First-principles data

r2SCAN+U+rVV10 predicts that triclinic Ca₅H₈Mn₂O₁₂ in P-1, #2 has a unit-cell volume (Z = 1) of 294.0 Å³. r²SCAN predicts that orthorhombic Bi₂GeS₂Te₂ in Imm2, #44 has a unit cell volume of 461.2 Å³ and a number of atoms in the cell of 14. r²SCAN predicts that tetragonal La₃Zn₄Zr in P4/mmm, #123 has a cell volume V of 192.7 Å³, a number of formula units Z of 1 and a volume per atom of 24.09 Å³. PBEsol predicts that K4HI3 in Pm-3m has a cell volume V of 323.9 Å³ and a number of atoms in the cell of 8. optB88-vdW predicts that cubic CaNa₃Te₄Y in P-43m, #215 has a unit cell volume (Z = 1) of 343.9 Å³ and a volume per atom of 38.21 Å³. HSE06 gives tetragonal AgAuMgY in I4/mmm, #139 a volume of the unit cell (16 atoms) of 335.6 Å³. HSE06 predicts that monoclinic Bi₄Cs₄HgRb₄Zn in C2/m, #12 has a volume of the unit cell of 1543 Å³ and a number of atoms in the cell of 28. r²SCAN predicts that cubic Al₂MgPd in Fm-3m, #225 has a volume of the unit cell (Z = 4) of 249.8 Å³ and a volume per atom of 15.61 Å³. PBE predicts that monoclinic Ca₂CdO₄Zn in Cm, #8 has a conventional cell volume of 250.3 Å³ and a number of formula units Z of 2. AM05 gives cubic SbSc₃ in Pm-3n, #223 a conventional cell volume (Z = 2) of 176.0 Å³ and a volume per atom of 22.00 Å³. r²SCAN gives NaLa5Te8 in I-4 a conventional cell volume of 921.2 Å³ and a number of formula units Z of 2. PBEsol predicts that orthorhombic Hg₂P₂Pb in Cmcm, #63 has a unit cell volume of 463.9 Å³, a number of atoms in the cell of 20 and a volume per atom of 23.19 Å³. PBEsol gives monoclinic InN₄Sc₂Y in Cm, #8 a conventional cell volume of 196.9 Å³ and a number of formula units Z of 2. PBE gives monoclinic Cu₂LaO₄Y in C2/m, #12 a unit cell volume (Z = 2) of 271.8 Å³. revPBE predicts that cubic perovskite O₃PbSn has a cell volume V (Z = 1) of 71.01 Å³. rev-vdW-DF2 predicts that CuFeI4 in Cm has a conventional cell volume (Z = 2) of 360.1 Å³ and a volume per atom of 30.01 Å³. r²SCAN gives orthorhombic NbNiV in Amm2, #38 a cell volume V of 332.2 Å³, a number of formula units Z of 8 and a volume per atom of 13.84 Å³. PBE predicts that ilmenite-type MgO₃Sn has a cell volume (hexagonal axes) of 351.0 Å³, a number of formula units Z of 6 and a volume per atom of 11.70 Å³. r²SCAN predicts that PtSiGe in I-4 has a conventional cell volume of 408.6 Å³, a number of formula units Z of 8 and a volume per atom of 17.02 Å³. r2SCAN+D3(BJ)-ATM predicts that tetragonal BaIn₂Te₄ in I422, #97 has a volume of the conventional unit cell (14 atoms) of 527.7 Å³. r²SCAN predicts that orthorhombic CrF₇MgNa₂ in Imma, #74 has a unit cell volume (44 atoms) of 537.2 Å³ and a volume per atom of 12.21 Å³. BLYP gives HfTi2N in Cmmm a cell volume V (8 atoms) of 123.4 Å³. vdW-DF3-opt2 gives tetragonal Ba₃ClInS₄ in I4/mcm, #140 a cell volume V (36 atoms) of 992.2 Å³. r²SCAN gives tetragonal CaMo₃P in P4/nmm, #129 a unit cell volume of 531.3 Å³ and a number of atoms in the cell of 30. r²SCAN predicts that Na2BaMg(PO4)2 in P-3m1 has a unit cell volume of 170.7 Å³, a number of formula units Z of 1 and a volume per atom of 12.19 Å³. r²SCAN gives K2LiAsO4 in Pbca a cell volume V (Z = 8) of 1057 Å³. PBEsol predicts that Pt2Fe5Pd in I4/mmm has a cell volume of 206.3 Å³ and a number of atoms in the cell of 16. HSE06 predicts that rhombohedral MgS₃Te₂Zn₄ in R3m, #160 has a cell volume (hexagonal axes) of 723.1 Å³, a number of formula units Z of 3 and a volume per atom of 24.10 Å³. LDA predicts that tetragonal Ag₄AuCuN₂Te₈ in P-4, #81 has a cell volume V of 393.0 Å³ and a number of atoms in the cell of 16. r²SCAN predicts that Ca3Tb2PuN6 in C2/m has a unit cell volume (24 atoms) of 354.0 Å³. MACE-MPA-0 (machine-learned potential) predicts that Ta7Si in I4/mmm has a conventional cell volume (Z = 2) of 277.7 Å³. r2SCAN+rVV10 predicts that trigonal BaMg₂P₄SrZn₂ in P-3m1, #164 has a unit cell volume of 224.2 Å³ and a number of atoms in the cell of 10.